DFT results

At the rev-vdW-DF2 level, SnCu2Ag (#216) shows a cell volume (16 atoms) of 269.1 Å³.
At the DFT (PBEsol) level, Cd2Al (Immm) shows a cell volume (Z = 2) of 119.2 Å³.